According to optB88-vdW, tantalum niobium nitride (TaNbN₂) (space group Pmm2) has a volume of the unit cell of 87.92 Å³ and a number of formula units Z of 2.

At the DFT-r2SCAN level, YFe4Ge2 (space group P42/mnm) shows a volume of the unit cell (Z = 2) of 212.7 Å³ and a volume per atom of 15.19 Å³.

According to DFT-r2SCAN, Ti₄AlC₂S (space group P6̄m2) has a volume of the unit cell of 105.5 Å³, a number of atoms in the cell of 8 and a volume per atom of 13.19 Å³.

According to r2SCANh, intermetallic AuBi₂ (space group Pa3̄) has a volume of the unit cell (Z = 4) of 336.2 Å³.